Simulation summary

InAlPAs (Cm)
functional: MACE-MPA-0 (machine-learned potential)
conventional cell volume: 396.1 Å³
number of formula units Z: 4